Simulation summary

Q: What does r2SCAN+rVV10 give for SrAg5Te4 in Immm?
A: The volume is 27.5 Å3/atom.